Simulation summary

With r²SCAN, we obtain for K2CaC4 (space group P4_2/nnm, tetragonal) a volume of the conventional unit cell of 378.7 Å³ and a number of formula units Z of 2.

Calculations on C16H8F2N2O2 (space group P2_1/c, monoclinic) with rVV10 yield a unit-cell volume of 585.5 Å³ and a number of atoms in the cell of 60.

Calculations on Cs3Np3ZrS8 (space group R-3m) with r2SCAN+rVV10 yield a volume of the unit cell (hexagonal axes, 45 atoms) of 1390 Å³.

With GGA-PBEsol, we obtain for Ca2GeSiN4 (space group I-4, tetragonal) a cell volume of 199.2 Å³, a number of formula units Z of 2 and a volume per atom of 12.45 Å³.

With PET-MAD-S 1.6 (machine-learned potential), we obtain for NaCl-type LaP a unit cell volume (Z = 4) of 218.8 Å³ and a volume per atom of 27.35 Å³.

Calculations on LaGaSe2 (space group R-3m, rhombohedral) with r²SCAN yield a volume of the unit cell (hexagonal axes, 12 atoms) of 356.4 Å³ and a volume per atom of 29.70 Å³.

With r2SCAN+SOC, we obtain for Pt2Zn2Ga (space group P-3m1) a unit cell volume of 80.64 Å³ and a number of formula units Z of 1.

Calculations on YRh2 (space group Fd-3m, cubic) with CHGNet 0.3.0 (machine-learned potential) yield a unit-cell volume (24 atoms) of 434.3 Å³.

Calculations on Al2O3 (space group Pbcn, orthorhombic) with r²SCAN yield a unit cell volume of 166.4 Å³ and a number of formula units Z of 4.

With LDA, we obtain for HfTiO4 (space group I4_1/amd, tetragonal) a unit cell volume of 281.9 Å³, a number of atoms in the cell of 24 and a volume per atom of 11.74 Å³.

With rev-vdW-DF2, we obtain for Ta3Ni (space group P4/mmm, tetragonal) a unit-cell volume of 64.76 Å³ and a number of atoms in the cell of 4.

Calculations on HgGaAlS3Se (space group P1, triclinic) with r²SCAN yield a conventional cell volume of 165.4 Å³ and a number of atoms in the cell of 7.

Calculations on ThPt2 (space group I4/mmm, tetragonal) with r²SCAN yield a unit cell volume of 252.7 Å³ and a number of atoms in the cell of 12.

Calculations on Ti4Pd2Si3Ge (space group Amm2, orthorhombic) with HSE yield a unit cell volume of 296.4 Å³, a number of atoms in the cell of 20 and a volume per atom of 14.82 Å³.

Calculations on Li4AlSbO6 (space group C2, monoclinic) with r²SCAN yield a unit-cell volume (24 atoms) of 212.9 Å³.

With r²SCAN, we obtain for Mg2Ti3Pt23 (space group Pmmm, orthorhombic) a unit-cell volume (Z = 1) of 423.9 Å³ and a volume per atom of 15.14 Å³.